Computed values

At the r2SCAN meta-GGA level, Mg2AlGe2P5 [I-4] shows a ΔEf of -0.46 eV/atom.
At the SCAN level, PbCdSn2Se4 [I4/mmm] (remark: doubtful: it includes the strain energy of another functional's geometry) shows a ΔEf of -0.47 eV/atom.
According to DFT (PBEsol), SrCaNI [P-6m2] (P3m1-type order, 0% pairs of dissimilar atoms) has a ΔEf of -1.29 eV/atom.
At the r2SCAN meta-GGA level, LiAgIn2S4 [I-4] shows a ΔEf of -0.85 eV/atom.